crystal, space group, method, remark, result
Mn2NNiPt, #123, r2SCAN, -, interband ε2 at 3 eV 15; interband ε2 at 5 eV 7.8
amorphous Ta40W40Si10C10, -, r2SCAN, a learned potential made the glass, phonon heat capacity Cv(500 K) in the harmonic approximation 0.160 kJ/(kg K); phonon heat capacity Cv(600 K) in the harmonic approximation 0.162 kJ/(kg K)
KZnCl3, Cmc21, LDA, doubtful: it includes the strain energy of another functional's geometry, E_f -1.60 eV per atom
O10PSb5, #19, r²SCAN shifted to the HSE06 gap, -, direct absorption onset at α = 1 μm⁻¹ 4.34 eV; calculated absorption threshold measured from the band-gap energy 0.01 eV; direct absorption onset at α = 10 μm⁻¹ 4.45 eV; coefficient of direct absorption for 589 nm light 0.00 per μm; ideal solar conversion efficiency of a 0.5 micron thick PV cell without phonon-assisted absorption 0.0 %